At the PET-OMat-S (machine-learned potential) level, defect chalcopyrite CdAl2Te4 (I-4) shows a conventional cell volume (Z = 2) of 473.0 Å³. At the HISS level, monoclinic FePtNi4 (P2/m) shows a conventional cell volume of 77.58 Å³, a number of atoms in the cell of 6 and a volume per atom of 12.93 Å³. According to HISS+SOC, monoclinic K2CdPbO4 (P2/m) has a conventional cell volume of 120.4 Å³ and a number of formula units Z of 1. According to r2SCAN, tetragonal YCu4In6 (I-42m) has a conventional cell volume (Z = 2) of 440.9 Å³. According to r2SCAN, FePt3 (I4/mmm) has a conventional cell volume (8 atoms) of 117.7 Å³. At the BLYP level, TiNiSi2 (P4/mmm) shows a conventional cell volume of 54.34 Å³ and a number of atoms in the cell of 4. According to LDA, tetragonal Hf2CoIn (P4/mmm) (remark: doubtful) has a conventional cell volume (Z = 1) of 69.68 Å³. According to HSE06, rhombohedral Sc2Ni3Pt (R-3m) has a conventional cell volume (hexagonal axes, 18 atoms) of 259.2 Å³ and a volume per atom of 14.40 Å³.